Calculated properties

[DFT (r2SCAN)] hexagonal vanadium gallium carbide (V2GaC) (P63/mmc, #194): 300 K resistivity of 8-nm-wide square nanowires from r2SCAN, corrected for spin-orbit interaction where applicable = 26.8 μΩ-cm, Drude relaxation time at 300 K (r2SCAN, with any spin-orbit correction) = 14.0 fs, phonon-limited resistivity at 77 K from the Ziman formula (r2SCAN, including any spin-orbit correction) = 1.72 μΩ-cm, ħω_p (r2SCAN, incl. any SOC correction) = 4.00 eV, r2SCAN phonon-limited temperature coefficient of resistivity α at 300 K with any correction for spin-orbit coupling = 0.437 % per K, ratio of the resistivity along the least conductive direction to that along the most conductive = 2.46